Computed values

Formula & Symmetry & Method & Remark & Result \\
\hline
SrFeSn₃ intermetallic & I4mm, no. 107 & DFT-r2SCAN & - & unit cell volume (10 atoms) 257.6 Å³ \\
Fr2RbCmCl6 & Fm-3m & r2SCAN+rVV10 & - & unit cell volume 1506 Å³; number of atoms in the cell 40; volume per atom 37.64 Å³ \\
Sc₃In₂AlN₆ (scandium indium aluminum nitride) & C2/m, no. 12 & DFT-PBEsol & - & unit cell volume 269.0 Å³; number of formula units Z 2; volume per atom 11.21 Å³ \\
Zn2GeVAs4 & I-42m & MACE-MPA-0 (machine-learned potential) & not the ground state & unit cell volume 372.8 Å³; number of formula units Z 2 \\
Li₃PS₄ & I4̄3m, no. 217 & DFT-PBE & - & unit cell volume (Z = 2) 288.0 Å³ \\
MnAu₁₄Ga intermetallic & Amm2, no. 38 & DFT-r2SCAN & - & unit cell volume (Z = 2) 554.9 Å³; volume per atom 17.34 Å³ \\
Zn7STe6 & R-3m & SevenNet-0 (machine-learned potential) & - & unit cell volume (hexagonal axes) 961.2 Å³; number of atoms in the cell 42; volume per atom 22.89 Å³ \\
La₂AuGe (lanthanum gold germanide) & Amm2, no. 38 & optB88-vdW & - & unit cell volume 222.4 Å³; number of formula units Z 2 \\